First-principles data

At the HSE06 + SOC level, holes in KYSiS4 in P21 shows a highest power factor over relaxation time (300 K) of 14 ×10¹⁰ W/(m K² s), a highest power factor over relaxation time (600 K) of 22 ×10¹⁰ W/(m K² s) and a highest power factor over relaxation time (900 K) of 27 ×10¹⁰ W/(m K² s).
At the r2SCAN + SOC level, p-type transport in Ba3SiS5 in Pnma, No. 62 shows a highest power factor over relaxation time (300 K) of 10 ×10¹⁰ W/(m K² s), a highest power factor over relaxation time (600 K) of 13 ×10¹⁰ W/(m K² s) and a highest power factor over relaxation time (900 K) of 14 ×10¹⁰ W/(m K² s).
According to HSE06 + SOC, p-type transport in Sc2Ba2O5 in Pbam, No. 55 has a highest power factor over relaxation time (300 K) of 11 ×10¹⁰ W/(m K² s), a highest power factor over relaxation time (600 K) of 18 ×10¹⁰ W/(m K² s) and a highest power factor over relaxation time (900 K) of 22 ×10¹⁰ W/(m K² s).
At the HSE06 + SOC level, p-type transport in delafossite CuYO2 in R-3m, No. 166 shows a highest power factor over relaxation time (300 K) of 32 ×10¹⁰ W/(m K² s) and a highest power factor over relaxation time (600 K) of 65 ×10¹⁰ W/(m K² s).
At the r2SCAN + SOC level, electrons in BaZr4(PO4)6 in R-3 (remark: The electrons are so heavy that they may hop rather than move in bands, which the calculation assumes) shows a highest power factor over relaxation time (300 K) of 3.6 ×10¹⁰ W/(m K² s).
According to HSE06 + SOC, electron carriers in cubic perovskite CdCsF3 has a highest power factor over relaxation time (300 K) of 2.7 ×10¹⁰ W/(m K² s), a highest power factor over relaxation time (600 K) of 7.6 ×10¹⁰ W/(m K² s) and a highest power factor over relaxation time (900 K) of 14 ×10¹⁰ W/(m K² s).
According to HSE06 + SOC, electron carriers in BiCa4NTe in Cmcm, No. 63 has a highest power factor over relaxation time (with a coefficient of at least 100 microvolt per K, 600 K) of 7.3 ×10¹⁰ W/(m K² s) and a highest power factor over relaxation time (with a coefficient of at least 100 microvolt per K, 900 K) of 13 ×10¹⁰ W/(m K² s).
At the r2SCAN + SOC level, electron carriers in AuAgBaSe2 in Cmme, No. 67 (remark: The undoped crystal's own electrons and holes change the coefficient by 10 μV/K or more up to 10¹⁸ per cm³ at 900 K, and the second set's often at heavier doping and lower temperature too. Those values hang on the gap, and on giving electrons and holes the same relaxation time. r2SCAN usually makes a gap too narrow. HSE06 gives these bands a gap of 1.26 eV) shows a highest power factor over relaxation time (300 K) of 15 ×10¹⁰ W/(m K² s), a highest power factor over relaxation time (600 K) of 47 ×10¹⁰ W/(m K² s) and a highest power factor over relaxation time (900 K) of 76 ×10¹⁰ W/(m K² s).
According to HSE06 + SOC, electrons in Zr2Ru3Sb2 in R3m has a highest power factor over relaxation time (300 K) of 44 ×10¹⁰ W/(m K² s), a highest power factor over relaxation time (600 K) of 52 ×10¹⁰ W/(m K² s) and a highest power factor over relaxation time (900 K) of 52 ×10¹⁰ W/(m K² s).
According to HSE06 + SOC, p-type transport in β-KSiH3 in Pnma, No. 62 has a highest power factor over relaxation time (300 K) of 13 ×10¹⁰ W/(m K² s), a highest power factor over relaxation time (600 K) of 26 ×10¹⁰ W/(m K² s) and a highest power factor over relaxation time (900 K) of 34 ×10¹⁰ W/(m K² s).
At the r2SCAN + SOC level, p-type transport in ordered SnTe0.75Se0.25 in Cmmm, No. 65 (remark: The undoped crystal's own electrons and holes change the coefficient by 10 μV/K or more up to 10¹⁹ per cm³ at 300 K, up to 10¹⁹ at 600 K and up to 10²⁰ at 900 K, and the second set's often at heavier doping and lower temperature too. Those values, of which some even have their sign reversed, hang on the overlap, and on giving electrons and holes the same relaxation time. r2SCAN can close a real gap. HSE06 gives these bands no gap) shows a highest power factor over relaxation time (with a coefficient of at least 100 microvolt per K, 600 K) of 73 ×10¹⁰ W/(m K² s).
According to r2SCAN + SOC, electron carriers in Mg6GeO8 in Fm-3m, No. 225 has a highest power factor over relaxation time (300 K) of 2.5 ×10¹⁰ W/(m K² s), a highest power factor over relaxation time (600 K) of 7.1 ×10¹⁰ W/(m K² s) and a highest power factor over relaxation time (900 K) of 13 ×10¹⁰ W/(m K² s).